[Boltzmann equation in the hybrid HSE06, with O's mass set to 4] pyrite-type SnO2 [Pa-3], temperature: 300, mass of: O, mass: 4.0: relative coherence contribution to the lattice thermal conductivity at 300 K (BTE, HSE06, mass of one element modified) = 0.70 %, Γ_4ph/Γ_total of heat-carrying modes (300 K, BTE, HSE06, modified mass for one element) = 1.9 %, median mean free path for heat conduction at 300 K from the phonon Boltzmann equation with HSE06 and a modified mass for one element = 74.6 nm, κL along a at 300 K (HSE06 BTE, one element's mass changed) = 39.14 W/(m·K), κph,b (300 K, HSE06 BTE, modified mass for one atomic species) = 39.14 W/(m·K), lattice thermal conductivity along the c axis at 300 K (BTE, HSE06) with the atomic mass of one element altered = 39.14 W/(m·K)